Computed values

Formula  Symmetry  Case  Theory  Remark  Result
OsK₂O₂BrCl₃  Fmm2  -  r²SCAN  doubtful  harmonic average of the effective mass of holes over crystal directions 2.089 mₑ
AuPSe₄  P-1  -  optB88-vdW  -  harmonic average of the effective mass of holes over crystal directions 1.752 mₑ
Al3P2As  Imm2  -  r²SCAN  -  harmonic average of the effective mass of holes over crystal directions 0.363 mₑ
SnCdNa₂Br₆  R3  -  PBEsol  -  harmonic average of the effective mass of holes over crystal directions 1.178 mₑ; VRH shear modulus G 7.84 GPa; Hill-averaged Young's modulus 21.24 GPa; elastic stiffness coefficient c11 33.59 GPa; elastic stiffness coefficient c12 18.75 GPa
AgNa₂AsS₄  I-4  -  rev-vdW-DF2  -  harmonic average of the effective mass of holes over crystal directions 1.754 mₑ
Ga₂InIr₃Hf₃Mg₃  Imm2  -  r²SCAN  doubtful  harmonic average of the effective mass of holes over crystal directions 0.559 mₑ
Sn₃S₄Se₂  P3m1  -  LDA  -  harmonic average of the effective mass of holes over crystal directions 0.575 mₑ
Mg3SnSe2Te2  R3m  +2.4% biaxial strain in the (11-20) plane, other dimensions held  PBEsol  -  harmonic average of the effective mass of holes over crystal directions 0.494 mₑ; total energy per atom referenced to zero strain 10.60 meV atom⁻¹; average in-plane stress (tensile positive) 2.743 GPa
WPb₂CaO₆  C2/m  -  r²SCAN  -  harmonic average of the effective mass of holes over crystal directions 0.813 mₑ; highest Γ-point phonon frequency of the simulation cell 804.7 cm⁻¹
GdTeF  P4/nmm  -  r2SCAN+SOC  doubtful: the gap is so narrow that the bands may be inverted  harmonic average of the effective mass of holes over crystal directions 0.295 mₑ
AlGa₂In₄P₇  R3m  under uniaxial strain of -0.5% in the [1-100] direction  r²SCAN  -  harmonic average of the effective mass of holes over crystal directions 0.241 mₑ; total energy per atom referenced to zero strain 0.213 meV atom⁻¹; tension-positive uniaxial stress -0.544 GPa
Ca₅Ba₄Se₃Te₆  C2  -  HSE06  -  harmonic average of the effective mass of holes over crystal directions 0.409 mₑ; mixing energy relative to Ca₃SeTe₂ and Ba₃SeTe₂ in the P-3m1 structure 48.89 meV atom⁻¹